PBEsol predicts that LaAu7O12 in Im-3 has a conventional cell volume (40 atoms) of 498.5 Å³ and a volume per atom of 12.46 Å³.

r2SCAN gives Sn₂InK in No. 63 a conventional cell volume (16 atoms) of 543.0 Å³.

MS0 gives dicobalt phosphide in No. 225 a conventional cell volume (Z = 4) of 132.0 Å³.

MACE-MPA-0 (machine-learned potential) predicts that TiNbNi4 in F-43m has a conventional cell volume of 309.8 Å³ and a number of formula units Z of 4.

PBEsol gives NbYSe₄ in No. 15 a conventional cell volume of 572.5 Å³, a number of atoms in the cell of 24 and a volume per atom of 23.85 Å³.

PBEsol gives Pb2B2SiO7 in P-421m a conventional cell volume of 275.8 Å³, a number of atoms in the cell of 24 and a volume per atom of 11.49 Å³.

LDA gives zinc-blende ScN in F-43m a conventional cell volume (Z = 4) of 111.1 Å³.

r2SCAN gives BiCaNa in No. 62 a conventional cell volume of 396.6 Å³ and a number of formula units Z of 4.

r2SCAN gives AuTiHf₂ in No. 123 a conventional cell volume of 77.92 Å³ and a number of atoms in the cell of 4.

MACE-MPA-0 (machine-learned potential) predicts that tantalum metal in No. 225 has a conventional cell volume (4 atoms) of 74.45 Å³ and a volume per atom of 18.61 Å³.

HSE06 predicts that InSc₂Mg in No. 225 has a conventional cell volume of 357.0 Å³, a number of formula units Z of 4 and a volume per atom of 22.31 Å³.

r²SCAN+rVV10 predicts that TiAlS₃ in No. 160 has a conventional cell volume (hexagonal axes) of 4351 Å³ and a number of formula units Z of 48.